| crystal | symmetry | system | functional | remark | result |
|---|---|---|---|---|---|
| CsCdVBr6 | C2, #5 | - | r2SCAN+U+rVV10 | - | net magnetization 0.0 μB per atom |
| β-InSe | P63/mmc | Ti substituting for In, 1 in 16 | LDA | doubtful: the moment doesn't fit the electron count, so bands are partly filled on this k-mesh | total spin magnetic moment of the cell 0.875 μ_B; largest on-site spin moment 0.769 μ_B |